compound  space group  theory  remark  result
C18H10Cl2CuN4  P-1  r2SCAN+rVV10  -  net moment per formula unit 0.00 μB
K3Cu3Nb2Se8  C2/c  r2SCAN+rVV10  -  total magnetic moment per formula unit 0.00 μB
cubic antiperovskite Ba3SbN  -  r2SCAN+rVV10  -  net magnetic moment 0.00 μB/formula unit
GaMnAg2Se4  Aem2  r2SCAN  another spin order may be lower  magnetic moment 4.14 μB per formula unit
vacancy-ordered double perovskite RuCs2Br6  -  PBEsol+SOC  other calculations of this phase find no net moment  net magnetic moment 1.96 μB/formula unit
NbSnVS6  Cm  rev-vdW-DF2  another spin order may be lower  magnetic moment 0.90 μB/formula unit
Bi6Po2Te4Se3  P-3m1  r2SCAN+D4  -  magnetic moment per formula unit 0.00 μB
Li3Fe3MoO8  R-3m  r2SCAN+U  -  total magnetic moment 13.00 μB per formula unit
Ni3Ca2Ge2Si2  P-4m2  r2SCAN  -  total spin moment per formula unit 0.00 μB
Th2SiO6  C2/c  r2SCAN  -  total magnetic moment 0.00 μB/formula unit
KGeP  P63mc  r2SCAN  -  net magnetic moment 0.00 μB per formula unit
Bi5MnNd3  P63/mcm  PBEsol  4f moments left out  net magnetic moment 3.51 μB per formula unit